Simulation summary

With r2SCAN+rVV10, we obtain for C13H12BrCl2NO5 (P-1) an effective hole mass along a direction 4° from the a axis of 4.6 m_0 and a hole effective mass at 12° from [01−1] of 15 m_0.
With r2SCAN+rVV10 shifted to the HSE06 gap, we obtain for IrSCl (P3m1) a photon energy at which the direct absorption coefficient reaches 1 μm⁻¹ of 2.87 eV, a computed absorption onset relative to the band gap of 0.19 eV, a photon energy at which the direct absorption coefficient reaches 10 μm⁻¹ of 2.98 eV, an absorption coefficient at 589 nm from direct transitions of 0.00 per μm and a η_max of an ideal 0.5 μm thick solar cell (direct transitions only) of 5.7 %.